Calculated properties

Compound; Symmetry; Method; CIELAB lightness; Color coordinate a*; CIE 1976 b* coordinate; C*
Zn5RuSc6; Cmmm, #65; r2SCAN meta-GGA; 75; -1; 1; 1
Ga3AuBa; Cmcm, #63; r2SCAN meta-GGA; 78; 3; 1; 3
Sn3MgBa; I-4m2, #119; r2SCAN meta-GGA; 80; 2; -2; 2
MnCuAu2; P4/mmm; r2SCAN meta-GGA; 78; 3; 10; 10
AlGaPt2La; I-4m2, #119; r2SCAN meta-GGA; 78; 7; 18; 19
AlInBa3Si2; Imm2, #44; r2SCAN meta-GGA; 70; 0.00; -3; 3
ilmenite silver bismuthate; -; r2SCAN meta-GGA; 56; 0.00; 9; 9
BiZrMg6; Amm2, #38; r2SCAN meta-GGA; 83; 2; -1; 2
Y6Sb3AsSe2; C2/m, #12; r2SCAN+rVV10; 64; 0.00; -3; 3
Mg3Ag3Al2; Immm; r2SCAN meta-GGA; 92; -1; 1; 1
Ga8ZnAg6; R-3, #148; r2SCAN meta-GGA; 89; 0.00; 0.00; 0.00
La2ScPd3Sn4; P-4m2; r2SCAN meta-GGA; 75; -3; 3; 4